Simulation summary

triclinic Pd4Ni4PtFeMn2 in P1, no. 1 by WC → magnetic moment per atom 1.23 μ_B/atom
monoclinic CuLaSe2 in P21/c, no. 14 by HSE → calculated band-gap energy 1.72 eV
rhombohedral Cu4MgSc3 in R-3m, no. 166 by r²SCAN → CIE 1976 lightness 72, CIELAB a* (+ red, − green) 9, CIE b* 9, CIELAB chroma C* 12
tetragonal ordered Mg0.75Zn0.25O in P4/mmm, no. 123, p-type carriers by HSE06 with spin–orbit coupling → peak τ-scaled power factor σS²/τ at 300 K 16 ×10¹⁰ W/(m K² s), peak τ-scaled power factor σS²/τ at 600 K 29 ×10¹⁰ W/(m K² s), peak τ-scaled power factor σS²/τ at 900 K 41 ×10¹⁰ W/(m K² s)
cubic Ir2MnMg3 in Fd-3m, no. 227 by r²SCAN → formation energy from the elements -0.44 eV atom⁻¹
C6H5Cu2N5 in P21/c, Cu vacancy, site 4e at 0.02 0.07 0.09, in equilibrium with the phases into which the crystal would decompose by r²SCAN+rVV10 with HSE06 band edges → defect formation enthalpy with the Fermi energy at midgap 1.21 eV
tetragonal Ir3CoY2Ge4 in P-4m2, no. 115 by r²SCAN → formation energy from the elements -0.73 eV atom⁻¹
InSe in Pnnm by r²SCAN+rVV10 → energy above the convex hull 16 meV/atom, E_coh per atom 3.31 eV atom⁻¹, density 6.12 g/cm3; vs experimental value: InSe (phase not stated): density = 5.55 g/cm³
tetragonal silver gallium telluride in I-42d, no. 122 by r²SCAN+rVV10 → mean Ag on-site force constant 54 N/m, mean Ga on-site force constant 124 N/m, mean Te on-site force constant 120 N/m
NiAuSn4 in P4/mmm by SevenNet-l3i5 (machine-learned potential) → formation energy from the elements -0.14 eV atom⁻¹
trigonal MnCoZnF6 in P-31c, no. 163 by r²SCAN+U → bulk modulus B 98 GPa
Ge(001) covered by Ru2B3 by r²SCAN → interfacial energy σ 1.17 J m⁻²
monoclinic hafnia in P21/c, no. 14, nearest-neighbor W_Hf–C_O pair by PBE0 (remark: C_O–W_Hf(+5) has rearranged away from the named sites; the host may rearrange around C_O–W_Hf(+4); C_O–W_Hf can rearrange into a lower defect) → (5+/4+) transition level above the valence band 2.44 eV
hexagonal V2GeC in P63/mmc, no. 194 by r²SCAN → plasma frequency 4.2 eV, square root of the mean-square Fermi velocity 0.34 ×10⁶ m/s, electron–phonon coupling-weighted log-average phonon energy ħω_log 32 meV, Allen–Dynes root-mean-square phonon frequency ω2 44 meV, product λ⟨ω²⟩ of electron-phonon coupling strength and mean-square phonon energy 940 meV², energy below which phonons contribute 50% of the EPC constant λ 32 meV
TiTe2 in P-31c by r²SCAN+rVV10 → interlayer sliding barrier 0.38 meV Å⁻², barrier height for layer gliding (at the higher-barrier gap where there are two) 0.38 meV Å⁻²
La2NTe in Cccm by r²SCAN+rVV10 → cell volume per atom 28.4 Å³/atom